First-principles data

Ca6N3H2Br [P-3m1] by DFT (r2SCAN) → valence-band separation Ev1 − Ev2 0.00 eV
rubidium tin phosphide (RbSnP) [P6_3mc] by r2SCAN+rVV10 → valence-band separation Ev1 − Ev2 0.85 eV
Na2CeAg2S4 [C2/m] by DFT (r2SCAN) → valence-band separation Ev1 − Ev2 0.26 eV
aluminum tin oxide (Al2SnO5) [Cmcm] by DFT (r2SCAN) → valence-band separation Ev1 − Ev2 0.00 eV
HfAuGa [F-43m] by DFT (r2SCAN) → valence-band separation Ev1 − Ev2 0.00 eV
Ba3Sr2Si2N6 [C2/c] by DFT (r2SCAN) → valence-band separation Ev1 − Ev2 0.00 eV
KHC4O4F2 [Pbcm] by r2SCAN+rVV10 → valence-band separation Ev1 − Ev2 0.00 eV
C4H4F3LiO6S [P2_1/c] by r2SCAN+rVV10 → valence-band separation Ev1 − Ev2 0.00 eV
sodium zirconium bromide (Na2ZrBr6) [R-3] by r2SCAN+rVV10 → valence-band separation Ev1 − Ev2 0.15 eV
Ca3BN3 [P63/m] by DFT (r2SCAN) → valence-band separation Ev1 − Ev2 0.15 eV
RhSbO4 [Imma] by DFT (r2SCAN) → valence-band separation Ev1 − Ev2 0.00 eV
Tl2PtAs2S6 [P-3] by r2SCAN+rVV10 → valence-band separation Ev1 − Ev2 0.41 eV
Nd3Si2S8I [C2/c] by DFT (r2SCAN) → valence-band separation Ev1 − Ev2 0.05 eV
lithium barium uranium nitride (LiBaUN3) [P2_1/m] by DFT (r2SCAN) → valence-band separation Ev1 − Ev2 0.32 eV
sodium lithium tin bromide (NaLiSn2Br6) [R3] by r2SCAN+rVV10 → valence-band separation Ev1 − Ev2 0.60 eV
magnesium cadmium selenide (MgCd4Se5) [R3m] by r2SCAN+rVV10 → valence-band separation Ev1 − Ev2 0.00 eV
C10H10S8 [P-1] by r2SCAN+rVV10 → valence-band separation Ev1 − Ev2 0.10 eV
C10H15N3OS [P-1] by r2SCAN+rVV10 → valence-band separation Ev1 − Ev2 0.10 eV
Bi3SbSe3 [P2_1/m] by r2SCAN+rVV10 → valence-band separation Ev1 − Ev2 0.08 eV
pyrochlore bismuth tin oxide [Fd-3m] by DFT (r2SCAN) → valence-band separation Ev1 − Ev2 0.00 eV
LaGeO3Cl [C2/m] by DFT (r2SCAN) → valence-band separation Ev1 − Ev2 0.02 eV
sodium bismuth selenide (NaBiSe2) [R-3m] by r2SCAN+rVV10 → valence-band separation Ev1 − Ev2 0.49 eV
rubidium cadmium zinc sulfide (Rb2CdZn2S4) [C2/m] by r2SCAN+rVV10 → valence-band separation Ev1 − Ev2 0.53 eV
Rb3LuSb2O6 [P-3m1] by DFT (r2SCAN) → valence-band separation Ev1 − Ev2 0.76 eV
γ-MgH2 [Pbcn] by DFT (r2SCAN) → valence-band separation Ev1 − Ev2 0.19 eV
MgZn2(AsO4)2 [P21/c] by DFT (r2SCAN) → valence-band separation Ev1 − Ev2 0.00 eV
RbBe2F5 [C2] by DFT (r2SCAN) → valence-band separation Ev1 − Ev2 0.03 eV
BeNH [P4/nmm] by r2SCAN+rVV10 → valence-band separation Ev1 − Ev2 0.00 eV
C7H4F2O2 [P2_1/c] by r2SCAN+rVV10 → valence-band separation Ev1 − Ev2 0.00 eV
potassium thallium neptunium sulfide (K2Tl3NpS6) [C2/m] by r2SCAN+rVV10 → valence-band separation Ev1 − Ev2 0.09 eV
C13H10O4S2 [P21/m] by r2SCAN+rVV10 → valence-band separation Ev1 − Ev2 0.39 eV
rubidium terbium cadmium telluride (RbTbCdTe3) [Cmcm] by r2SCAN+rVV10 → valence-band separation Ev1 − Ev2 0.05 eV